{"formula": "Al3 In2 Sb7 Ti2", "sg": "R3m", "xc": "DFT (r2SCAN)", "enthalpy of formation [eV atom⁻¹]": -0.17}
{"formula": "Al1 Cd1 La1", "sg": "C2/m", "xc": "DFT (r2SCAN)", "enthalpy of formation [eV atom⁻¹]": -0.47}
{"formula": "Ba2 Br2 Mg1 S2", "sg": "I4/mmm", "xc": "DFT (r2SCAN)", "enthalpy of formation [eV atom⁻¹]": -2.30}
{"formula": "Mg1 S4 Te1 Zn4", "sg": "R3m", "xc": "hybrid DFT (HSE06)", "remark": "doubtful: it includes the strain energy of another functional's geometry", "enthalpy of formation [eV atom⁻¹]": -0.95}
{"formula": "YSF (yttrium fluorosulfide)", "sg": "P4/nmm", "xc": "DFT-PBEsol", "enthalpy of formation [eV atom⁻¹]": -2.71}
{"formula": "Br2 Ga1 In1", "sg": "P21/m", "xc": "r2SCAN+rVV10", "enthalpy of formation [eV atom⁻¹]": -0.63}
{"formula": "Zn7Se2Te5", "sg": "R3m", "xc": "PET-MAD-S 1.6 (machine-learned potential)", "enthalpy of formation [eV atom⁻¹]": -0.65}
{"formula": "Ir1 Ni2 Rh3", "sg": "P4/mmm", "xc": "DFT (r2SCAN)", "enthalpy of formation [eV atom⁻¹]": 0.03}
{"formula": "Nb5 V1 W2", "sg": "I4/mmm", "xc": "DFT (r2SCAN)", "enthalpy of formation [eV atom⁻¹]": 0.01}
{"formula": "Hf8 Ni1", "sg": "I4/mmm", "xc": "DFT (r2SCAN)", "enthalpy of formation [eV atom⁻¹]": 0.11}
{"formula": "LiMnF3", "sg": "Pnma", "xc": "r2SCAN+U", "enthalpy of formation [eV atom⁻¹]": -3.03}
{"formula": "BaGdAuTe3", "sg": "Cmcm", "xc": "r2SCAN+rVV10", "enthalpy of formation [eV atom⁻¹]": -1.45}